Computed values

Crystal & Symmetry & Method & Energy relative to the R-3m structure [meV/atom] \\
\hline
rhombohedral Bi$_{2}$Te$_{3}$ & R3m, No. 160 & r²SCAN+D3(BJ) & 13.82 \\